Computed values

| Compound | System | Method | Remark | Result |
|---|---|---|---|---|
| amorphous HfO2 | Pt_i center | HSE06 hybrid DFT | this method missed its lab check; a learned potential made the glass | σ[ε_vert(+4→+3) − E_VBM] over sites 0.81 eV; σ[ε_vert(+3→+2) − E_VBM] over sites 0.39 eV; σ[ε_vert(+2→+1) − E_VBM] over sites 0.39 eV; σ[ε_vert(+1→+2) − E_VBM] over sites 0.18 eV; σ[ε_vert(+1→0) − E_VBM] over sites 0.28 eV; σ[ε_vert(0→+1) − E_VBM] over sites 0.32 eV |
| amorphous SiO2 | Co_Si center | HSE06 hybrid DFT | this method missed its lab check; a learned potential made the glass; HSE06 spreads holes too much in silica | σ[ε_vert(+1→0) − E_VBM] over sites 0.34 eV; σ[ε_vert(0→-1) − E_VBM] over sites 0.12 eV; σ[ε_vert(-1→0) − E_VBM] over sites 0.11 eV; σ[ε_vert(-1→-2) − E_VBM] over sites 0.12 eV; σ[ε_vert(-2→-1) − E_VBM] over sites 0.21 eV |